When BaO₄Tm₂ (Cmcm, orthorhombic) is calculated with r²SCAN for the defects, against the other code's G0W0 band edges, the p-type limit of E_F − E_V(G0W0) is 1.14 eV and the n-type doping limit below the G0W0 CBM is -0.19 eV.